When Ba₃TcO₆ (#12) is calculated with DFT (r2SCAN) (remark: the magnetic order is undecided), the total magnetic moment per atom is 0.0 μ_B/atom. We ran DFT (r2SCAN) on a neutral S-on-P antisite in Sc4Sb2PS (P2/m) (32-atom cell) and found that its average displacement of first-nearest-neighbor atoms away from the defect site is 0.039 Å and its max. displacement of host atoms is 0.040 Å. When W₃O₈ (#13) is calculated with r2SCAN+U, the spacing between the uppermost valence band and the next one of like spin is 0.00 eV. We ran r2SCAN+rVV10 on C₁₃H₁₂N₂O₂ (#9) and found that its C 2p electron count per atom (filled states) is 2.7, its centroid of the occupied C 2p PDOS (E_VBM = 0) is -5.19 eV, its H 1s electron count per atom (filled states) is 0.7, its centroid of the occupied H 1s PDOS (E_VBM = 0) is -5.96 eV, its O 2p electron count per atom (filled states) is 4.6 and its centroid of the occupied O 2p PDOS (E_VBM = 0) is -4.21 eV. We ran hybrid DFT (HSE06) on Lu on Hf's site next to N on O's site in monoclinic HfO2 (P21/c) and found that its metastable acceptor level (0/−) above Ev is 2.07 eV, its metastable acceptor level (0/−) below Ec is 3.62 eV, its metastable double acceptor level (−/2−) above Ev is 1.88 eV and its metastable double acceptor level (−/2−) below Ec is 3.81 eV. We ran r2SCAN+U on Ba₂PbPuO₆ (#225) and found that its average atomic basin volume of barium from Bader analysis is 24.4 Å3, its average atomic basin volume of lead from Bader analysis is 13.1 Å3, its average atomic basin volume of plutonium from Bader analysis is 15.2 Å3 and its average atomic basin volume of oxygen from Bader analysis is 14.6 Å3. We ran DFT (r2SCAN) on MgTe2O5 (Pbcn) and found that its Te 5s electron count per atom (filled states) is 1.4, its centroid of the occupied Te 5s PDOS (E_VBM = 0) is -8.70 eV, its Te 5p electron count per atom (filled states) is 1.9, its centroid of the occupied Te 5p PDOS (E_VBM = 0) is -5.07 eV, its O 2p electron count per atom (filled states) is 5.1 and its centroid of the occupied O 2p PDOS (E_VBM = 0) is -3.48 eV. We ran DFT (r2SCAN) on Ca2NiZn2 (Ibam) and found that its Re(ε) at 633 nm is -5.5 and its imaginary part of the dielectric constant at a wavelength of 633 nm is 10. When W at the Ta position (W_{Ta}) in sulvanite-type copper tantalum telluride is calculated with DD-RSH-CAM, the donor level (+/0) above Ev is 1.00 eV, the donor level (+/0) below Ec is 0.86 eV, the acceptor level (0/−) above Ev is 1.49 eV and the acceptor level (0/−) below Ec is 0.36 eV. When P6₃/m Nb₃Te₄ (112̄0) deposited on P3̄m1 SnS₂ (0001) is calculated with r2SCAN+rVV10 (remark: this method failed a lab check: work of separation), the work of separation (WoS) is 0.362 J/m^2. When Sb2TeS2 (C2/m) is calculated with r2SCAN+rVV10 shifted to the HSE06 gap, the n (λ = 589 nm, E at 56° to c) is 3.40, the refractive index at 589 nm for light polarized at 25° to a is 4.65 and the nb(589 nm) is 4.94. When P6̄m2 InSe (0001) deposited on F4̄3m InP (111)B is calculated with r2SCAN+rVV10, the work of separation (WoS) is 0.351 J/m^2, the shortest film–substrate distance is 2.68 Å and the interface dipole is -0.156 eV. When HgMnF₆ (#148) is calculated with r2SCAN+U, the site-resolved magnetic moment (Mn) is 2.51 μB. When MoFeB2 (Amm2) is calculated with r2SCAN+SOC, the magnetic anisotropy constant K is 0.59 MJ/m³, the anisotropy energy E_ani is 0.14 meV per magnetic atom, the magnetocrystalline anisotropy field μ₀H_A is 2.0 T, the magnetic hardness parameter is 1.15, the upper bound on (BH)_max is 110 kJ/m³ and the spin magnetization μ₀M is 0.74 T. We ran DFT (r2SCAN) on Rb₂NaTlF₆ (#225) and found that its nearest-neighbour Tl–F distance is 2.16 Å, its nearest-neighbour Na–F distance is 2.23 Å and its nearest-neighbour Rb–F distance is 3.11 Å. When Sr₃Mn₂Cu₂Sb₄ (#164) is calculated with DFT (r2SCAN), the Curie–Weiss temperature is -1170 K. When Tl₂PbInBr₆ (#146) is calculated with r2SCAN+rVV10 shifted to the HSE06 gap, the theoretical optical absorption onset relative to Eg is 0.20 eV, the photon energy at which the direct absorption coefficient reaches 10 μm⁻¹ is 0.65 eV, the optical absorption coefficient for vertical transitions at a wavelength of 589 nm is 0.00 per μm and the ideal PCE at 0.5 μm absorber thickness (direct transitions only) is 6.2 %. When yttrium oxyselenide (Y₂O₂Se) (#194) is calculated with DFT (r2SCAN), the position of the strongest infrared absorption band is 360 cm^-1, the integrated intensity of the strongest infrared absorption band is 2137 km/mol, the total infrared absorption intensity is 3785 km/mol and the maximum polar-mode LO frequency ωLO is 566 cm^-1. When copper(II) metasilicate (CuSiO₃) (#161) is calculated with LDA+U, the total magnetic moment per atom is 0.2 μ_B/atom. We ran hybrid DFT (HSE06) on ZrTiNi2Ge2 (P-4m2) and found that its shear modulus (VRH average) is 91.82 GPa, its modulus of elasticity (Hill average) is 230.4 GPa, its E_mix (ref. TiNiGe and ZrNiGe, both F4̄3m) is 21.71 meV per atom, its Hill-averaged Poisson ratio is 0.255, its polycrystalline longitudinal elastic wave velocity vl is 6.274 km s⁻¹ and its polycrystalline transverse sound velocity is 3.599 km s⁻¹. When the 151Eu Mössbauer spectrum of EuV₂Al₂₀ (#227) is calculated with DFT (r2SCAN), the isomer shift at Eu nuclei (EuF₃ standard) is -6.6 mm/s and the quadrupole coupling eQV_zz at the Eu site is 0.00 mm/s. When sodium lanthanum double tungstate (NaLaW₂O₈) (#82) is calculated with DFT (r2SCAN), the EFG Vzz (Na) is -0.32 ×10²¹ V/m², the (Vxx − Vyy)/Vzz at the Na site is 0.00, the absolute value of the nuclear quadrupole coupling constant of sodium is 0.803 MHz, the highest Na NQR frequency is 0.401 MHz, the EFG Vzz (La) is -7.58 ×10²¹ V/m² and the (Vxx − Vyy)/Vzz at the La site is 0.00. We ran TM on neutral interstitial C (Cᵢ) in CrPt₆In (#123) (32-site supercell) and found that its DOS within ~0.4 eV of EF is 0.796 states/eV per atom, its spin polarization near the Fermi level is 40.06 % and its highest spin moment of any atom is 2.630 μB. When Ag₆NbF₁₂ (#148) is calculated with DFT (r2SCAN), the Js is 0.039 T and the degree of spin polarisation at the Fermi energy is -89 %. When PbBi₆Te₁₀ (#166) is calculated with r2SCAN+rVV10, the ratio of bulk modulus to shear modulus is 1.61, the P-wave velocity VP is 2.72 km s⁻¹, the transverse speed of sound is 1.58 km s⁻¹, the average sound speed v_avg is 1.76 km s⁻¹, the Debye temperature θD is 160 K and the lower limit of lattice thermal conductivity is 0.31 W m-1 K-1. When Tl2PbMgBr6 (P21/c) is calculated with r2SCAN+rVV10, the theoretical smallest direct band-gap energy Eg,dir is 3.40 eV and the theoretical Eg^SOC is 2.86 eV. We ran hybrid DFT (HSE06) on BeCu2GeTe4 (I-4) and found that its volume is 26 Å³/atom. When the (101̄1) face of TiP-type zirconium monoarsenide is calculated with r2SCAN+rVV10, the E_surf is 1.6 J/m^2. When SrGd₂F₈ (#12) is calculated with r2SCAN shifted to the HSE06 gap, the n (λ = 589 nm, E at 29° to c) is 1.52, the refractive index at 589 nm for light polarized at 16° to a is 1.54 and the nb(589 nm) is 1.54. We ran DFT (r2SCAN) on Rb₃Ag₂SrF₉ (#12) and found that its Rb 4p electron count per atom (filled states) is 6.0, its centroid of the occupied Rb 4p PDOS (E_VBM = 0) is -9.50 eV, its Ag 4d electron count per atom (filled states) is 9.3, its centroid of the occupied Ag 4d PDOS (E_VBM = 0) is -2.77 eV, its F 2p electron count per atom (filled states) is 5.7 and its centroid of the occupied F 2p PDOS (E_VBM = 0) is -3.34 eV. We ran rev-vdW-DF2 on ZrPt₂Se₆ (#12) ((001) in-plane biaxial strain of +1.2%) (remark: doubtful: the gap is so narrow that the bands may be inverted) and found that its electron effective mass is 0.50 m₀. When LuSc₅Au₆Sb₈ (#82) is calculated with r2SCAN+rVV10, the bulk modulus is 95 GPa.